formula & space group & theory & remark & result \\
\hline
tetragonal Mn$_{3}$B & P4$_{2}$/n, No. 86 & DFT (r2SCAN) & the magnetic order is undecided & net moment per formula unit 1.22 μB \\
hexagonal ScFe$_{5}$ & P6/mmm, No. 191 & MS-B86bl & another spin order may be lower & magnetic moment per formula unit 11.01 μB \\
CoAuSn4 & P4/mmm & DFT (r2SCAN) & - & magnetic moment 0.51 μB per formula unit \\
YbGaAlSe2S2 & P4 & DFT (r2SCAN) & - & total magnetic moment 0.00 μB/formula unit \\
monoclinic Sn$_{8}$Si(SCN)$_{7}$NSF$_{8}$ & Cm, No. 8 & HSE06+D3 & - & magnetic moment per formula unit 0.00 μB \\
cubic K$_{2}$MnCl$_{6}$ & Fm$\bar{3}$m, No. 225 & N12 & other calculations of this phase find no net moment & net magnetic moment 3.00 μB/formula unit \\
tetragonal Hf$_{2}$MnPt$_{9}$ & P4/mmm, No. 123 & rSCAN & other calculations of this phase find no net moment & net magnetic moment per formula unit 4.96 μB \\
hexagonal SrCaSi & P$\bar{6}$2m, No. 189 & LAK & - & total spin moment 0.00 μB/formula unit \\
Zr3Sn2N2 & R-3m & DFT (r2SCAN) & - & magnetic moment per formula unit 0.00 μB \\
rhombohedral LuTiO$_{3}$ & R3c, No. 161 & DFT (r2SCAN) & - & magnetic moment 0.00 μB per formula unit \\
orthorhombic NdFeRu & Imma, No. 74 & DFT (r2SCAN) & 4f moments left out; the magnetic order is undecided & total spin moment per formula unit 2.85 μB \\
hexagonal Ba$_{3}$Dy$_{4}$O$_{9}$ & P$\bar{6}$2c, No. 190 & DFT (r2SCAN) & 4f moments left out & total spin moment per formula unit 0.00 μB \\
cubic DyAgCu$_{4}$ & F$\bar{4}$3m, No. 216 & PBEsol+SOC & other calculations of this phase find no net moment & total magnetic moment 4.76 μB/formula unit \\
monoclinic CsBiSe$_{2}$ & P2$_{1}$/c, No. 14 & r²SCAN+rVV10 & - & net magnetic moment 0.00 μB per formula unit \\
CaCo3O4 & Pnma & r²SCAN+U & - & total magnetic moment per formula unit 0.00 μB \\
tetragonal Nb$_{4}$OsGe$_{3}$ & I4/mcm, No. 140 & DFT (r2SCAN) & - & magnetic moment 0.00 μB/formula unit \\
orthorhombic Ce$_{2}$SiO$_{4}$Te & Pbcm, No. 57 & r²SCAN+U & - & total magnetic moment 2.0 μB/formula unit \\
rhombohedral K$_{4}$Ni$_{7}$Si$_{2}$ & R$\bar{3}$m, No. 166 & DFT (PBE) & - & net magnetic moment 0.40 μB per formula unit \\
monoclinic Mg$_{3}$CoF$_{8}$ & C2/m, No. 12 & LDA+U & another spin order may be lower & magnetic moment 3.0 μB per formula unit \\
monoclinic Pb$_{12}$O$_{17}$ & P2/m, No. 10 & DFT (r2SCAN) & - & magnetic moment per formula unit 0.00 μB \\
monoclinic BiTi$_{2}$SbO$_{6}$ & Cm, No. 8 & DFT (PBE) & another spin order may be lower & total spin moment 1.68 μB per formula unit \\
cubic YScAu$_{2}$ & Fm$\bar{3}$m, No. 225 & r²SCAN+rVV10 & - & total magnetic moment 0.00 μB per formula unit \\
CuMgCoF6 & C2/c & r²SCAN+U & - & magnetic moment 2.00 μB/formula unit \\
tetragonal MgPt & P4/mmm, No. 123 & DFT (r2SCAN) & - & total spin moment 0.00 μB/formula unit \\
orthorhombic SrFe$_{2}$OS$_{2}$ & Pmmn, No. 59 & DFT (r2SCAN) & - & net magnetic moment per formula unit 0.00 μB \\
tetragonal SrPbZnReO$_{6}$ & I$\bar{4}$, No. 82 & MS-PBEl & another spin order may be lower & magnetic moment 1.0 μB per formula unit \\
orthorhombic ScMg & Pmmn, No. 59 & DFT (r2SCAN) & - & net magnetic moment 0.25 μB per formula unit \\
orthorhombic LiSbS$_{2}$ & Pmm2, No. 25 & DFT (r2SCAN) & - & total spin moment 0.00 μB per formula unit \\
orthorhombic NbGe$_{3}$ & P222$_{1}$, No. 17 & DFT (r2SCAN) & - & net magnetic moment per formula unit 0.00 μB \\
1T-TiS$_{2}$ & - & r²SCAN+D4 & - & magnetic moment 0.00 μB per formula unit \\
monoclinic CdMn$_{5}$S$_{6}$ & C2/m, No. 12 & DFT-LDA & not the ground state & magnetic moment 21.11 μB/formula unit \\
cubic PmRh$_{6}$BBi & F$\bar{4}$3m, No. 216 & DFT (r2SCAN) & 4f moments left out & net moment 0.00 μB per formula unit \\